Calculated properties

compound; symmetry; method; result
hexagonal PdBaAs; No. 187; DFT-r2SCAN; "ħω_p (r²SCAN) 4.30 eV; r2SCAN square-wire resistivity ρ (w = 8 nm, T = 300 K) 32.3 μΩ-cm; electrical resistivity due to phonon scattering at 77 K, calculated with Ziman's formula and the r2SCAN functional 6.40 μΩ-cm; temperature coefficient of the phonon-limited resistivity at 300 K in r2SCAN 0.35 % per K; τ_Drude (300 K, r2SCAN) 8.4 fs; resistivity ratio of the least conductive to the most conductive direction at the r2SCAN level 19.00"
hexagonal InNiTh; No. 189; DFT-r2SCAN; "ħω_p (r²SCAN) 2.94 eV; r2SCAN square-wire resistivity ρ (w = 8 nm, T = 300 K) 52.6 μΩ-cm; electrical resistivity due to phonon scattering at 77 K, calculated with Ziman's formula and the r2SCAN functional 11.78 μΩ-cm; temperature coefficient of the phonon-limited resistivity at 300 K in r2SCAN 0.34 % per K; Drude relaxation time at 300 K 10.1 fs; resistivity ratio of the least conductive to the most conductive direction at the r2SCAN level 1.73"
tetragonal MgY₂H₂; No. 139; DFT-r2SCAN; "ħω_p (r²SCAN) 3.49 eV; r2SCAN square-wire resistivity ρ (w = 8 nm, T = 300 K) 31.6 μΩ-cm; electrical resistivity due to phonon scattering at 77 K, calculated with Ziman's formula and the r2SCAN functional 3.66 μΩ-cm; temperature coefficient of the phonon-limited resistivity at 300 K in r2SCAN 0.385 % per K; τ_Drude (300 K, r2SCAN) 16.0 fs; resistivity ratio of the least conductive to the most conductive direction at the r2SCAN level 2.11"
La2Ni2Zn; Immm; DFT-r2SCAN; "ħω_p (r²SCAN) 3.40 eV; r2SCAN square-wire resistivity ρ (w = 8 nm, T = 300 K) 69.7 μΩ-cm; phonon contribution to the electrical resistivity at 77 K (Ziman formula) 16.83 μΩ-cm; temperature coefficient of the phonon-limited resistivity at 300 K in r2SCAN 0.34 % per K; τ_Drude (300 K, r2SCAN) 5.4 fs; resistivity ratio of the least conductive to the most conductive direction at the r2SCAN level 2.13"
tetragonal OsCePN; No. 129; DFT-r2SCAN; "ħω_p (r²SCAN) 2.67 eV; r2SCAN square-wire resistivity ρ (w = 8 nm, T = 300 K) 34.4 μΩ-cm; electrical resistivity due to phonon scattering at 77 K, calculated with Ziman's formula and the r2SCAN functional 4.59 μΩ-cm; temperature coefficient of the phonon-limited resistivity at 300 K in r2SCAN 0.37 % per K; τ_Drude (300 K, r2SCAN) 24.1 fs; resistivity ratio of the least conductive to the most conductive direction at the r2SCAN level 148.24"
tetragonal Cu₂TlS₂; No. 139; DFT-r2SCAN; "ħω_p (r²SCAN) 2.89 eV; r2SCAN square-wire resistivity ρ (w = 8 nm, T = 300 K) 49.0 μΩ-cm; electrical resistivity due to phonon scattering at 77 K, calculated with Ziman's formula and the r2SCAN functional 6.55 μΩ-cm; temperature coefficient of the phonon-limited resistivity at 300 K in r2SCAN 0.37 % per K; Drude relaxation time at 300 K 13.8 fs; resistivity ratio of the least conductive to the most conductive direction at the r2SCAN level 2.92"
rock salt thorium nitride; No. 225; DFT-r2SCAN; "ħω_p (r²SCAN) 6.67 eV; r2SCAN square-wire resistivity ρ (w = 8 nm, T = 300 K) 30.6 μΩ-cm; electrical resistivity due to phonon scattering at 77 K, calculated with Ziman's formula and the r2SCAN functional 2.64 μΩ-cm; temperature coefficient of the phonon-limited resistivity at 300 K in r2SCAN 0.39 % per K; Drude relaxation time at 300 K 5.2 fs; resistivity ratio of the least conductive to the most conductive direction at the r2SCAN level 1"
tetragonal Cu₂LiP₂; No. 139; DFT-r2SCAN; "ħω_p (r²SCAN) 4.90 eV; r2SCAN square-wire resistivity ρ (w = 8 nm, T = 300 K) 26.6 μΩ-cm; electrical resistivity due to phonon scattering at 77 K, calculated with Ziman's formula and the r2SCAN functional 1.37 μΩ-cm; temperature coefficient of the phonon-limited resistivity at 300 K in r2SCAN 0.38 % per K; τ_Drude (300 K, r2SCAN) 20.3 fs; resistivity ratio of the least conductive to the most conductive direction at the r2SCAN level 1.3"
hexagonal ZnTi₂C; No. 194; DFT-r2SCAN; "ħω_p (r²SCAN) 4.23 eV; r2SCAN square-wire resistivity ρ (w = 8 nm, T = 300 K) 28.4 μΩ-cm; electrical resistivity due to phonon scattering at 77 K, calculated with Ziman's formula and the r2SCAN functional 4.86 μΩ-cm; relative temperature coefficient of the electron-phonon resistivity, d(ln ρ)/dT, at 300 K 0.379 % per K; τ_Drude (300 K, r2SCAN) 9.6 fs; resistivity ratio of the least conductive to the most conductive direction at the r2SCAN level 4.73"
tetragonal Al₄W₂Ca; No. 139; DFT-r2SCAN; "ħω_p (r²SCAN) 4.14 eV; r2SCAN square-wire resistivity ρ (w = 8 nm, T = 300 K) 31.9 μΩ-cm; electrical resistivity due to phonon scattering at 77 K, calculated with Ziman's formula and the r2SCAN functional 2.39 μΩ-cm; relative temperature coefficient of the electron-phonon resistivity, d(ln ρ)/dT, at 300 K 0.39 % per K; τ_Drude (300 K, r2SCAN) 14.8 fs; resistivity ratio of the least conductive to the most conductive direction at the r2SCAN level 1.6"
tetragonal RuLaSi; No. 129; DFT-r2SCAN; "ħω_p (r²SCAN) 3.53 eV; r2SCAN square-wire resistivity ρ (w = 8 nm, T = 300 K) 55.3 μΩ-cm; electrical resistivity due to phonon scattering at 77 K, calculated with Ziman's formula and the r2SCAN functional 9.90 μΩ-cm; temperature coefficient of the phonon-limited resistivity at 300 K in r2SCAN 0.36 % per K; τ_Drude (300 K, r2SCAN) 7.3 fs; resistivity ratio of the least conductive to the most conductive direction at the r2SCAN level 1.34"
MgNi3In2; P6/mmm; DFT-r2SCAN; "ħω_p (r²SCAN) 4.96 eV; r2SCAN square-wire resistivity ρ (w = 8 nm, T = 300 K) 11.4 μΩ-cm; electrical resistivity due to phonon scattering at 77 K, calculated with Ziman's formula and the r2SCAN functional 2.08 μΩ-cm; relative temperature coefficient of the electron-phonon resistivity, d(ln ρ)/dT, at 300 K 0.36 % per K; τ_Drude (300 K, r2SCAN) 16.7 fs; resistivity ratio of the least conductive to the most conductive direction at the r2SCAN level 4.33"
trigonal La₂PI₂; No. 164; DFT-r2SCAN; "ħω_p (r²SCAN) 2.59 eV; r2SCAN square-wire resistivity ρ (w = 8 nm, T = 300 K) 55.1 μΩ-cm; electrical resistivity due to phonon scattering at 77 K, calculated with Ziman's formula and the r2SCAN functional 10.01 μΩ-cm; temperature coefficient of the phonon-limited resistivity at 300 K in r2SCAN 0.35 % per K; τ_Drude (300 K, r2SCAN) 13.3 fs; ratio of the largest to the smallest principal resistivity 69.72"
RhTe; P63/mmc; DFT-r2SCAN; "ħω_p (r²SCAN) 5.73 eV; r2SCAN square-wire resistivity ρ (w = 8 nm, T = 300 K) 31.8 μΩ-cm; electrical resistivity due to phonon scattering at 77 K, calculated with Ziman's formula and the r2SCAN functional 4.86 μΩ-cm; temperature coefficient of the phonon-limited resistivity at 300 K in r2SCAN 0.35 % per K; Drude relaxation time at 300 K 6.0 fs; resistivity ratio of the least conductive to the most conductive direction at the r2SCAN level 1.25"